RbAu2PSe4 [No. 23], (010) facet, 12.0 Å film / DFT-HSE06 / surface ionization energy: 5.86 eV